Calculated properties

tetragonal NbAs (001) on top of orthorhombic Si2CN4 (100) by r²SCAN+rVV10 with HSE06 band edges (remark: this method failed a lab check: a barrier's change between two metals on one substrate) => φBn 2.99 eV, φBp 2.78 eV
zinc-blende CdSe (space group F-43m), +3% uniaxial strain along [110] by PBE0 (remark: without LO-TO splitting) => highest-frequency Γ mode without LO–TO splitting 163 1/cm; vs experiment: unstrained CdSe (zincblende, F-43m): zone-centre TO phonon 169 cm⁻¹ (300 K)
tetragonal LiO2Br (space group P42/ncm, #138), +1.2% (001) biaxial strain by DD-RSH-CAM => theoretical band gap Eg 5.08 eV
tetragonal Hf5NbIn2 (space group I4/mmm, #139) by r2SCAN => ε2 at 3 eV excluding the intraband (Drude) term 15, ε2 at 5 eV excluding the intraband (Drude) term 11